Calculated properties

Crystal, Symmetry, Case, Functional, Remark, Result, measured
monoclinic Sn₂MgAs₂, C2/m, -, AM05, -, density of states within about 0.4 eV of the Fermi level 0.282 states/eV per atom, -
monoclinic TiCu₂S₃, C2/m, in the Cu₂HfS₃ lattice, HSE06 hybrid DFT, -, calculated band gap 1.3 eV, -
rhombohedral PtLa₂Te, R3̄m, -, r2SCAN+rVV10, -, field gradient Vzz (La) -6.84 ×10²¹ V/m²; field gradient's asymmetry (La) 0.00; quadrupole coupling size (La) 34.1 MHz; highest NQR line (La) 7.31 MHz; field gradient Vzz (Te) 3.67 ×10²¹ V/m²; field gradient's asymmetry (Te) 0.00, -
cubic PdZr₃, Pm3̄n, -, GGA-PBEsol, -, energy of formation -0.3 eV per atom, -
tetragonal Fe₈Cr₄Y, I4/mmm, -, r2SCAN meta-GGA, -, nearest neighbours (Cr–Cr) 2.12 Å; nearest neighbours (Fe–Fe) 2.35 Å; nearest neighbours (Y–Fe) 3.03 Å, -
fcc Ar, -, -, TASK, -, mean electron mass 0.61 electron masses, "electron mass = 0.5 m_e (solid, from Wannier series of Xe impurity, impurity exciton spectra)"
tetragonal InBa₂, I4/mcm, -, PET-MAD-S 1.6 (machine-learned potential), -, bulk modulus 15 GPa, -
YCuPO, P4/nmm, -, r2SCAN meta-GGA, -, volume 15 Å³ per atom, -
orthorhombic PdSc₃S, Cmcm, -, r2SCAN meta-GGA, -, "electrons per atom (filled shells, Sc 3d) 1.8; band centre from the Fermi level (filled shells, Sc 3d) -1.89 eV; electrons per atom (filled shells, Pd 4d) 9.2; band centre from the Fermi level (filled shells, Pd 4d) -3.57 eV; electrons per atom (filled shells, S 3p) 4.7; band centre from the Fermi level (filled shells, S 3p) -5.22 eV", -
Sr2Ag2ZrS5, C2/m, -, r2SCAN shifted to the HSE06 gap, -, calculated onset above band gap 0.82 eV; onset of direct absorption at 10 per μm 2.79 eV; direct absorption at 589 nm 1.2 per μm; efficiency of an ideal solar cell 0.5 μm thick by direct absorption 15.9 %, -
monoclinic Au₂Ba₃Si₄, C2/m, -, r2SCAN meta-GGA, -, colour CIELAB (L*) 66; colour CIELAB (a*) 7; colour CIELAB (b*) -1; colour CIELAB (C*) 7, -
tetragonal Ga₂TeSe₄(110) surface, I4/m, "terminated by a half layer of Te, with Se beneath, from the bulk band edges", HSE06 hybrid DFT, -, surface electron affinity 3.5 eV, -
monoclinic V₃NiZn₂O₈, C2, -, r2SCAN+U, -, energy above hull 0.0 meV/atom; density 5.33 g/cm³, -
Ba2RhPdIn4, Amm2, -, r2SCAN meta-GGA, -, elastic constant (C11) 83.2 GPa; elastic constant (C12) 54.8 GPa; elastic constant (C13) 28.3 GPa; elastic constant (C22) 96.1 GPa; elastic constant (C23) 33.4 GPa; elastic constant (C33) 41.7 GPa, -
Pr2Cu2O5, Pbam, -, r2SCAN meta-GGA, -, mean on site force constant (Pr) 173 N/m; mean on site force constant (Cu) 248 N/m; mean on site force constant (O) 152 N/m, -
Tl2ZrBr5I, I4mm, on the lattice of Cs2ZrBr5I, DD-RSH-CAM, -, calculated smallest direct gap 4.382 eV, -
LaMn12C6, R-3m, -, r2SCAN + SOC, -, spin magnetisation 0.28 T, -
L12 Al₃Ti, -, -, HSE06 hybrid DFT, -, density of states within about 0.2 eV of the Fermi level 0.507 states/eV per atom; mean Fermi velocity 5.713 10⁵ m/s, -
monoclinic Mo₂Er₂C₃, C2/m, -, r2SCAN meta-GGA, -, states at the Fermi level per eV per atom of its element (Er 5d) 0.19; states at the Fermi level per eV per atom of its element (Mo 4d) 0.38; states at the Fermi level per eV per atom of its element (C 2p) 0.085, -
trigonal CsK₂HoP₂O₈, P3̄m1, holmium-site zirconium, HSE06 hybrid DFT, 4f levels left out, transition level above valence band (+1/0) 5.03 eV; transition level below conduction band (+1/0) 1.77 eV; transition level above valence band (0/-1) 6.33 eV; transition level below conduction band (0/-1) 0.47 eV, -
LaTi0.75Cr0.25O3, Pnma, random alloy, r2SCAN+U, -, mean nearest neighbour distances (Ti–O) 2.04 Å; mean nearest neighbour distances (Cr–O) 2.00 Å, -
monoclinic Ga₂Cu₂Ni₃, C2/m, -, r2SCAN meta-GGA, -, states at the Fermi level 0.49 per eV per atom, -
rhombohedral Cd₄TeSe₃, R3m, "tellurium antisite on the selenium site, 3a position (0, 0, 0.06), optimal growth conditions for forming this defect", r2SCAN+rVV10 with HSE06 band edges, -, formation energy with Fermi level at valence band top (charge 0) 0.02 eV, -
triclinic Mo₄V₇Nb, P1̄, -, r2SCAN meta-GGA, -, field gradient Vzz (Nb) -4.68 ×10²¹ V/m²; field gradient's asymmetry (Nb) 0.86; quadrupole coupling size (Nb) 36.2 MHz; highest NQR line (Nb) 5.66 MHz, -
monoclinic NOBr, P2₁/c, -, r2SCAN+rVV10, -, volume 20 Å³ per atom, -
triclinic Mg₃AgTlTe₅(011̄) surface, P1, -, r2SCAN+rVV10, -, surface energy 0.5 J/m², -
W5Mo4, C2/m, -, r2SCAN meta-GGA, -, permittivity at 633 nm (ε1) 4.8; permittivity at 633 nm (ε2) 30, -
tetragonal Fe₃Ta₂Sc, P4/mmm, -, r2SCAN meta-GGA, -, energy of formation 0.0 eV per atom, -
tetragonal Al₄Rh₅Sc, P4/mmm, -, r2SCAN meta-GGA, -, states at the Fermi level 0.28 per eV per atom, -
monolayer PtSe2 on IrTe2, -, -, r2SCAN+rVV10, -, unrelaxed work of separation 0.349 J/m²; spacing 3.156 Å; work function of the contact 5.135 eV, -
orthorhombic Mo₅W₇, Cmmm, -, r2SCAN meta-GGA, -, interband ε2 (0.5 eV) 23; interband ε2 (0.75 eV) 26; interband ε2 (1 eV) 21; interband ε2 (1.25 eV) 18; interband ε2 (1.5 eV) 20; interband ε2 (2 eV) 29, -
Na3AuIn2, Fd-3m, -, r2SCAN meta-GGA, -, quadrupole coupling size (In) 12.1 MHz; highest NQR line (In) 2.01 MHz, -